Computed values

Crystal  Symmetry  System  Theory  Calculated energy band gap [eV]
(101) Ir4NiY5 surface  P4/mmm  9.8-Å-thick slab  HSE06  0.0
CoPtSe4  P2/m  ε_[010] = -3%, uniaxial  r2SCAN+rVV10  0.0